AsO4Ru (No. 109)
functional: HISS
computed band gap: 0.00 eV

Bi2NiRuTi2 (No. 122), (001) in-plane biaxial strain of +0.8%
functional: HSE06
computed band gap: 0.63 eV